[r2SCAN and HSE06] MgRu2O6 (P-31m): strongest IR peak position = 453 cm⁻¹, integrated intensity of the strongest infrared absorption band = 8541 km/mol, total IR intensity = 15605 km/mol, highest polar longitudinal optical phonon frequency = 739 cm⁻¹
[GW (G0W0 from r2SCAN)] Ba(PF6)2 (P-4m2): calculated min. direct gap = 13.36 eV, quasiparticle residue at the top of the valence band = 0.84, quasiparticle renormalization factor Z at the CBM = 0.90, calculated electronic band gap E_g with SOC included = 13.35 eV, calculated smallest direct gap including spin–orbit coupling (SOC) = 13.35 eV
[r²SCAN] rock-salt ScSb (Fm-3m, cubic): G = 41 GPa, Young's modulus of elasticity = 103 GPa
[r²SCAN] CaPd2Ga (R-3m, rhombohedral): wavelength of the reflectance dip = 580 nm, R at the reflectance dip = 46 %